DFT results

wurtzite CdSe was studied in r²SCAN+rVV10, where its magnetic moment per atom equals 0.00 μ_B/atom.
Within GGA-PBEsol, Cr substituting for Sn in Fe3Sn [P63/mmc] (1 in 6) (remark: doubtful) is found to have a density of electronic states g(E) within roughly 0.4 eV on either side of the Fermi level of 0.822 states/eV per atom, a spin polarisation of the electronic states near the Fermi level of -23.78 %, a total spin moment ms of the cell of 34.05 μ_B and a highest spin moment of any atom of 2.825 μ_B.